Simulation summary

When CH3SeCl3 (C2/m) is calculated with r2SCAN+D4, the unit cell volume is 652.2 Å³ and the number of formula units Z is 4. When Lu2PtSi (Fm-3m) is calculated with r2SCAN meta-GGA, the unit cell volume is 321.8 Å³, the number of formula units Z is 4 and the volume per atom is 20.11 Å³. When Lu2Ge3O9 (P2_13) is calculated with r2SCANh, the unit cell volume is 848.4 Å³, the number of atoms in the cell is 56 and the volume per atom is 15.15 Å³. We ran DFT-LDA on BaSrCa2O2S2 (P3m1) and found that its unit cell volume is 186.1 Å³ and its number of formula units Z is 1. We ran optB86b-vdW on AgPdTe4 (P-3m1) and found that its unit cell volume (Z = 1) is 152.2 Å³. We ran r2SCAN+rVV10 on TaSiCl8 (Pm) and found that its unit cell volume is 534.8 Å³, its number of atoms in the cell is 20 and its volume per atom is 26.74 Å³. We ran r2SCAN+D3(BJ) on AlPS4 (aluminum thiophosphate) (I222) and found that its unit cell volume (12 atoms) is 290.3 Å³ and its volume per atom is 24.19 Å³. When LiCN (lithium cyanide) (Pnma) is calculated with r2SCAN meta-GGA, the unit cell volume is 209.8 Å³ and the number of formula units Z is 4. We ran GGA-PBEsol on HfMn5O6 (P-6) (remark: not the ground state) and found that its unit cell volume is 130.1 Å³ and its number of atoms in the cell is 12. When CdMg3Se4 (Pmm2) is calculated with PBEsol+D3(BJ), the unit cell volume is 206.1 Å³, the number of formula units Z is 1 and the volume per atom is 25.77 Å³. When AlSiAsS (P3m1) is calculated with r2SCAN+rVV10, the unit cell volume is 90.48 Å³ and the number of formula units Z is 1. We ran MACE-MPA-0 (machine-learned potential) on Pb2ZrSnO6 (P4mm) and found that its unit cell volume (Z = 1) is 147.5 Å³. We ran HISS on Pd5Zn (C2/m) and found that its unit cell volume (12 atoms) is 176.4 Å³ and its volume per atom is 14.70 Å³. When Sc4AsPSb2 (P4/mmm) is calculated with r2SCAN+SOC, the unit cell volume is 181.1 Å³ and the number of formula units Z is 1. We ran r2SCAN meta-GGA on CuAl3 (Pm-3m) and found that its unit cell volume (4 atoms) is 58.73 Å³. We ran r2SCAN+rVV10 on RbNpTeSe (R3m) and found that its unit cell volume (hexagonal axes) is 425.5 Å³ and its number of atoms in the cell is 12. When In4AlPAs4 (Cm) is calculated with GGA-PBEsol, the unit cell volume is 528.6 Å³ and the number of atoms in the cell is 20. We ran PET-MAD-S 1.6 (machine-learned potential) on In4AlP2N3 (Imm2) and found that its unit cell volume is 359.2 Å³, its number of formula units Z is 2 and its volume per atom is 17.96 Å³. When VFe2 (I4/mmm) is calculated with TM (remark: doubtful), the unit cell volume is 70.30 Å³ and the number of atoms in the cell is 6. We ran r2SCAN+U on MnFe(PO4)2 (Pmc21) and found that its unit cell volume (24 atoms) is 273.8 Å³. When HfCl2I2 (P2/c) is calculated with PET-OMat-S+D3(BJ) (machine-learned potential), the unit cell volume is 344.1 Å³, the number of formula units Z is 2 and the volume per atom is 34.41 Å³. When Mo2STe3 (P-3m1) is calculated with BEEF-vdW, the unit cell volume is 298.6 Å³ and the number of formula units Z is 2. We ran r2SCAN meta-GGA on TiSn7O16 (C2) and found that its unit cell volume (Z = 2) is 562.4 Å³. When Ga3AsSb2 (P3m1) is calculated with r2SCAN meta-GGA, the unit cell volume is 161.0 Å³ and the number of formula units Z is 1.